Calculated properties

orthorhombic copper manganese chromium sulfide CuMnCrS4 (space group Imma) (T/K = 600) was studied in r2SCAN, where its third-order force as a percentage of the second-order force for classical thermal displacements equals 24, its 4ph percentage of the scattering rate of heat-carrying modes equals 10 and its percent of lattice heat conduction due to interband phonon tunneling equals 5.
La2Rh3AuGe4 (space group P-4m2) was studied in r2SCAN, where its bulk modulus B equals 130 GPa.
tetragonal Li2AuSn2 intermetallic (space group I41/amd) was studied in r2SCAN, where its imaginary part of the dielectric constant due to interband transitions at 0.5 eV equals 79, its imaginary part of the dielectric constant due to interband transitions at 0.75 eV equals 26, its imaginary part of the dielectric constant due to interband transitions at 1 eV equals 19, its imaginary part of the dielectric constant due to interband transitions at 1.25 eV equals 12, its imaginary part of the dielectric constant due to interband transitions at 1.5 eV equals 9.1 and its imaginary part of the dielectric constant due to interband transitions at 2 eV equals 7.0.
Within HSE06, the (110) surface of Sc3Ir2Cu (space group P4/mmm) (6.7 Å film) (remark: doubtful: it includes the strain energy of another functional's geometry) is found to have a surface energy σ of 1.74 J/m2.
Within r2SCAN, cubic barium calcium copper oxide Ba4CaCu3O9 (space group Pm-3n) (T/K = 300) is found to have a third-order force as a percentage of the second-order force for classical thermal displacements of 19, a 4ph percentage of the scattering rate of heat-carrying modes of 10 and a percent of lattice heat conduction due to interband phonon tunneling of 26.
Within r2SCAN, B2 YbIr is found to have a lightness (L*) of 80, a CIELAB a* (+ red, − green) of 1, a yellowness (b*) of 11 and a C* (CIELAB color) of 11.
Within LDA, triclinic C28H14I2N4 (space group P-1) (remark: doubtful: it includes the strain energy of another functional's geometry) is found to have a heat of formation of 0.06 eV/atom.
tetragonal cesium calcium bromide CsCaBr3 (space group I4/mcm) was studied in r2SCAN+rVV10, where its electron effective mass equals 0.48 m_0.
tetragonal NbWRhIr intermetallic (space group I-4m2) was studied in r2SCAN, where its mean imaginary part of the interband dielectric function from 800 to 2500 nm equals 18.
Within r2SCAN+rVV10, C16H12N2O3 (space group P-1) is found to have a 2p-projected electron count per N site in the occupied bands of 3.6 and a centroid of the occupied N 2p PDOS (E_VBM = 0) of -4.65 eV.
Within PBEsol, tetragonal iron zinc silicide Fe2ZnSi (space group P4/mmm) (ε = +4.5% along [001], all other strain components zero) is found to have an average nearest-neighbor distance ⟨d_NN⟩ of 2.414 Å, a minimum distance from Zn to its nearest neighbors of 2.576 Å and a longest Zn bond length in the first coordination shell of 3.001 Å.
hexagonal HfCu2 intermetallic (space group P6/mmm) ((0001) in-plane biaxial strain of +2.25%) was studied in r2SCAN, where its density of states N(E) averaged over approximately E_F ± 0.2 eV equals 0.499 states/eV per atom, its average band velocity magnitude at E_F equals 4.563 10⁵ m/s and its mean biaxial stress (tension positive) equals 4.995 GPa.
Within r2SCAN, trigonal indium gallium tungsten oxide InGaWO6 (space group P-31c) is found to have an electric field gradient V_zz at In of -0.172 ×10²¹ V/m², an EFG asymmetry parameter η at the In site of 0.00, a magnitude of C_Q(In) of 3.20 MHz, a frequency of the uppermost In NQR line of 0.534 MHz, an electric field gradient V_zz at Ga of 0.70 ×10²¹ V/m² and an EFG asymmetry parameter η at the Ga site of 0.00.
rhombohedral Ba3LaLu2ScO9 (space group R3) (pair: Lu Sc) was studied in a learned potential, where its lowest two-atom swap energy from a machine-learned potential (MLIP-relaxed cells, no DFT relaxation) equals -0.17 eV and its E(lowest other ordering) − E(crystal) from an ML potential (ML-relaxed cells without DFT relaxation, smallest cells only unless clearly negative in another) equals -6 meV/atom.
Within PBEsol, orthorhombic Ge2AsP (space group Aem2) ((4+4) SL) is found to have an atomic volume of 18.7 Å3/atom.
Within r2SCAN+rVV10, C8H5CuN2O2 (space group P21/c) is found to have an electron effective mass of 1.80 m_0.
Within r2SCAN, Zr6Ni16Si7 G-phase (remark: metallic, and in good metals electrons carry most of the heat) is found to have an electronic part of the thermal conductivity at 300 K derived from the electrical resistivity via the W–F law of 10 W m-1 K-1, a Pugh ratio (K/G) of 1.88, a longitudinal acoustic velocity of 6.81 km/s, a speed of sound (transverse waves) of 3.80 km/s, a Debye-averaged speed of sound of 4.23 km/s, a θ_D of 539 K and a minimal lattice thermal conductivity (k_min) of 1.5 W m-1 K-1.
Within r2SCAN, orthorhombic Sc2AgGa3 intermetallic (space group Pmm2) is found to have a bulk modulus B of 92 GPa.
orthorhombic barium strontium arsenide BaSr2As4 (space group Fdd2) was studied in HSE06 with spin–orbit coupling, where its intrinsic conductivity normalised by the relaxation time τ at 600 K equals 0.00020 ×10¹⁸ per Ω m s and its intrinsic conductivity normalised by the relaxation time τ at 900 K equals 0.013 ×10¹⁸ per Ω m s.
tetragonal K4InBr4Cl (space group I4/m) was studied in r2SCAN+rVV10, where its E_hull equals 24 meV/atom, its E_coh equals 3.13 eV/atom and its crystallographic density D_x equals 3.04 g/cm^3.
A (0 0 1) slab of tetragonal manganese rhodium zinc antimonide MnRh2ZnSb (space group P4/nmm) was studied in RPBE (remark: on (001), next to Mn and Sb), where its E_ads(dissociated O2, adjacent fragments, RPBE) equals -2.95 eV.
Within r2SCAN, orthorhombic Y2Cu3Au intermetallic (space group Fmmm) is found to have a heat of formation of -0.42 eV/atom.
rhombohedral TlFe(CO3)2 (space group R-3) was studied in r2SCAN+U, where its electric field gradient V_zz at Tl equals -11.5 ×10²¹ V/m², its EFG asymmetry parameter η at the Tl site equals 0.00, its electric field gradient V_zz at Fe equals 1.24 ×10²¹ V/m², its EFG asymmetry parameter η at the Fe site equals 0.06, its electric field gradient V_zz at C equals 2.89 ×10²¹ V/m² and its EFG asymmetry parameter η at the C site equals 0.01.
Within r2SCAN, the point defect V_Co^0 in tetragonal cobalt nickel silicide CoNiSi4 (space group P4/mmm) (Co-rich) is found to have a ΔE_f of 2.88 eV.